Simulation summary

Zn₃Pt₁₂Mn in P4/mmm by DFT (r2SCAN) → G-modulus 80.0 GPa, elastic modulus (E) 215 GPa, Poisson ratio (ν) 0.35, density 18.2 g/cm³, K 233 GPa, universal elastic anisotropy index 0.48
SrCaPdAl in R3m by r2SCAN+rVV10 → G-modulus 7.2 GPa, elastic modulus (E) 20.0 GPa, Poisson ratio (ν) 0.38, density 3.43 g/cm³, K 25.2 GPa, universal elastic anisotropy index 1.5
NiCu₂GeO₄ in P2/m by r2SCAN+U → G-modulus 66.2 GPa, elastic modulus (E) 176 GPa, Poisson ratio (ν) 0.33, density 6.21 g/cm³, K 160 GPa, universal elastic anisotropy index 2.4
ordered HfAs₀.₅P₀.₅ in P6₃/mmc by DFT (r2SCAN) → G-modulus 86.2 GPa, elastic modulus (E) 216 GPa, Poisson ratio (ν) 0.25, density 10.3 g/cm³, K 144 GPa, universal elastic anisotropy index 0.69
Al₃ZnSc₆ in P2₁/m by DFT (r2SCAN) → G-modulus 39.3 GPa, elastic modulus (E) 100 GPa, Poisson ratio (ν) 0.28, density 3.41 g/cm³, K 74.5 GPa, universal elastic anisotropy index 1.3
Ba2MnIrO6 in Fm-3m by r2SCAN+U → G-modulus 66.1 GPa, elastic modulus (E) 170 GPa, Poisson ratio (ν) 0.29, density 7.55 g/cm³, K 132 GPa, universal elastic anisotropy index 0.21
Ba₄S₃ in R3̄m by r2SCAN+rVV10 → G-modulus 10.6 GPa, elastic modulus (E) 28.5 GPa, Poisson ratio (ν) 0.34, density 4.05 g/cm³, K 30.3 GPa, universal elastic anisotropy index 1.3
Na₅AlP₂O₈F₂ in P3̄ by DFT (r2SCAN) → G-modulus 45.3 GPa, elastic modulus (E) 113 GPa, Poisson ratio (ν) 0.25, density 2.97 g/cm³, K 75.0 GPa, universal elastic anisotropy index 0.07
K3Au5Pb in Imma by DFT (r2SCAN) → G-modulus 16.5 GPa, elastic modulus (E) 44.2 GPa, Poisson ratio (ν) 0.34, density 9.12 g/cm³, K 44.8 GPa, universal elastic anisotropy index 0.75
NiSrSiN in P4/nmm by DFT (r2SCAN) → G-modulus 52.2 GPa, elastic modulus (E) 135 GPa, Poisson ratio (ν) 0.30, density 5.05 g/cm³, K 110 GPa, universal elastic anisotropy index 0.18
SnGa₃Y₄ in Pmm2 by DFT (r2SCAN) → G-modulus 48.5 GPa, elastic modulus (E) 119 GPa, Poisson ratio (ν) 0.22, density 5.72 g/cm³, K 72.0 GPa, universal elastic anisotropy index 0.37
ordered Cs₀.₅Li₀.₅Br in P4/nmm by r2SCAN+rVV10 → G-modulus 8 GPa, elastic modulus (E) 20 GPa
In₈Mg₂Ca in C2/m by DFT (r2SCAN) → G-modulus 11.7 GPa, elastic modulus (E) 32.2 GPa, Poisson ratio (ν) 0.38, density 6.09 g/cm³, K 43.0 GPa, universal elastic anisotropy index 1.0
BiY₄Te₃ in I4/mmm by r2SCAN+rVV10 → G-modulus 31 GPa, elastic modulus (E) 80 GPa
Bi₄In₂CaSr₂ in C2/m by r2SCAN+rVV10 → G-modulus 10.5 GPa, elastic modulus (E) 27.9 GPa, Poisson ratio (ν) 0.33, density 7.19 g/cm³, K 22.8 GPa, universal elastic anisotropy index 5.0
Mg2CdZn2Te5 in C2 by r2SCAN+rVV10 → G-modulus 17 GPa, elastic modulus (E) 45 GPa